Computed values

Q: What does PBEsol give for a (110) surface slab of Ag8Au (thickness ≈ 12 Å, indexed as {100} in the underlying cubic cell)?
A: The N(E) within ~0.2 eV of EF is 0.309 states/eV per atom.

Task: estimate the r2SCAN result for a (100)-oriented Ag3PdSc4 surface [No. 123] (top layer a half-occupied layer of Sc, then PdAg3).
Answer: tensile surface stress τ averaged over in-plane directions 1.0 N/m

Task: estimate the r2SCAN result for SbZr [No. 198].
Answer: main component Vzz of the EFG tensor at Zr 2.97 ×10²¹ V/m², zirconium electric field gradient (EFG) asymmetry parameter 0.00, Zr quadrupolar coupling magnitude 12.7 MHz, maximum zirconium nuclear quadrupole resonance (NQR) frequency 3.80 MHz, main component Vzz of the EFG tensor at Sb -5.12 ×10²¹ V/m² and antimony electric field gradient (EFG) asymmetry parameter 0.00

Task: estimate the r2SCAN with HSE06 band edges result for P on Ga's site in Ga3AlP4 [I-42m] (site 2a at 0 0 0).
Answer: E(+1/+2) - E_VBM 1.02 eV, E_CBM - E(+1/+2) 1.27 eV, E(0/+1) - E_VBM 1.34 eV, E_CBM - E(0/+1) 0.94 eV, E(-1/0) - E_VBM 2.00 eV and E_CBM - E(-1/0) 0.29 eV

Task: estimate the r2SCAN result for AuCaF6 [No. 2].
Answer: main component Vzz of the EFG tensor at Ca 0.80 ×10²¹ V/m², calcium electric field gradient (EFG) asymmetry parameter 0.62, Ca quadrupolar coupling magnitude 0.792 MHz and maximum calcium nuclear quadrupole resonance (NQR) frequency 0.163 MHz

Task: estimate the r2SCAN result for B5H2KO9 [No. 14].
Answer: mean net atomic charge of K from Bader analysis 0.91 e, mean net atomic charge of H from Bader analysis 0.64 e, mean net atomic charge of B from Bader analysis 2.43 e and mean net atomic charge of O from Bader analysis -1.59 e

Q: What does r2SCAN give for Ga3NbO14Ra3Si2 [No. 150]?
A: The volume per atom is 14.8 Å^3/atom.

Task: estimate the HSE06 result for a randomly mixed alloy of Ag0.5Cu1.5CdGeS4 [No. 31].
Answer: computed SOC-corrected band gap 1.61 eV and computed Eg bowing factor 0.42 eV

Task: estimate the r2SCAN+rVV10 result for AgAlIn4Se8 [No. 111] (temperature: 600 K).
Answer: frequency at which the normalised accumulated lattice thermal conductivity for 100 nm crystallites reaches 50% 36 cm-1 and frequency at which the normalised accumulated lattice thermal conductivity for 100 nm crystallites reaches 90% 69 cm-1

Q: What does r2SCAN give for Ca2Pd3ZnSn4 [P-4m2]?
A: The main component Vzz of the EFG tensor at Ca is 1.16 ×10²¹ V/m², the calcium electric field gradient (EFG) asymmetry parameter is 0.28, the Ca quadrupolar coupling magnitude is 1.14 MHz, the maximum calcium nuclear quadrupole resonance (NQR) frequency is 0.243 MHz, the main component Vzz of the EFG tensor at Zn is -1.04 ×10²¹ V/m² and the zinc electric field gradient (EFG) asymmetry parameter is 0.00.

Task: estimate the r2SCAN with HSE06 band edges result for a H interstitial defect (H_i) in La4O8Si [No. 62] (under the most favorable growth conditions for the defect).
Answer: formation energy for EF in the middle of the band gap 1.05 eV

Q: What does GW (G0W0@PBE) give for O5PbTi2 [No. 59] (at 6 GPa)?
A: The computed smallest direct gap is 3.804 eV.

Task: estimate the r2SCAN result for the (11-20) surface of Bi6NbO12 [R-3] (ending in Bi over O and O).
Answer: surface relaxation Δz of the outer Bi atoms (relative to the slab center, outward positive) -0.12 angstrom

Q: What does HSE06 give for K3PaSr2Te6 [No. 12]?
A: The computed lowest direct bandgap is 2.35 eV, the computed SOC-corrected band gap is 2.05 eV and the computed lowest direct bandgap including spin-orbit interaction is 2.14 eV.

Task: estimate the GW (G0W0@r2SCAN) result for ordered Sr0.75Ca0.25O [No. 65].
Answer: computed lowest direct bandgap 5.75 eV, quasiparticle weight at the valence band maximum 0.76, quasiparticle weight at the conduction band minimum 0.84, computed SOC-corrected band gap 5.70 eV and computed lowest direct bandgap including spin-orbit interaction 5.73 eV

Task: estimate the RPBE result for a (010)-oriented B3CrMn surface [No. 63].
Answer: H adsorption energy (RPBE) -0.02 eV, E_ads of OH (RPBE) -0.08 eV and RPBE ΔΔE_ads (H − OH) 0.06 eV